PBEsol run on tetragonal Be2BPN4 (space group I-4), (213) surface plane finished: γ_surf = 3.0 J/m²
r2SCAN+rVV10 run on fcc Ag(100)/tetragonal Nb3Si(100), coincidence cell 3 finished: interface separation energy = 2.49 J/m², smallest cross-interface atomic separation = 2.51 Å, work function of Ag minus that of Nb3Si = 0.556 eV
r2SCAN+rVV10 run on trigonal Sn5Te7 (space group P-3m1) finished: band center ε_5p − EF of occupied Te states = -2.76 eV
r2SCAN+D3(BJ) run on monoclinic C4H9Cl2F3O3PTeSb (space group P21/c) (remark: doubtful: two programs disagree under rVV10) finished: direction-averaged hole mass mh (harmonic mean) = 3.679 mₑ